Simulation summary

As4Te3 (R-3m) / DFT-r2SCAN / unit cell volume (hexagonal axes) 558.1 Å³ / number of atoms in the cell 21
Sn6Cu3Ag2Co (P3m1) / MACE-MPA-0 (machine-learned potential) / cell volume (12 atoms) 244.9 Å³ / volume per atom 20.41 Å³